First-principles data

At the r2SCAN level, Y6SbP3Se2 (space group C2/m) shows a lightness in the CIE L*a*b* color space of 59, a CIELAB a* (+ red, − green) of 0.00, a yellowness (b*) of -6 and a chroma C* of 6.

According to r2SCAN, YbPdGa₂ (space group Cmcm, No. 63) has a lightness in the CIE L*a*b* color space of 79, a CIELAB a* (+ red, − green) of 3, a yellowness (b*) of 3 and a chroma C* of 4.